DFT results

intermetallic Sn<sub>3</sub>Bi<sub>2</sub> (space group Immm, #71); r²SCAN+rVV10; width of the energy range where the principal components of Re ε differ in sign: 0.00 eV; average interband dielectric loss factor ε″ over the 800–2500 nm band: 72
YPtGa4 (space group Cmcm); r2SCAN meta-GGA; width of the energy range where the principal components of Re ε differ in sign: 0.00 eV; average interband dielectric loss factor ε″ over the 800–2500 nm band: 41